Computed values

Q: What does PET-OMAD-S (machine-learned potential) give for zinc-blende InSb in F-43m?
A: The unit-cell volume (Z = 4) is 276.8 Å³ and the volume per atom is 34.60 Å³.